First-principles data

IrPbBa<sub>2</sub>O<sub>6</sub> (space group C2/m, #12) by r²SCAN -> m<sub>e</sub>* (DOS) 0.85 mₑ, conduction-band effective DOS at room temperature 2e+19 cm^-3, energy separation to the next conduction band of the same spin 0.15 eV, effective mass (holes) 0.43 mₑ, hole DOS effective mass 0.58 mₑ, effective density of states in the valence band at room temperature 1.1e+19 cm^-3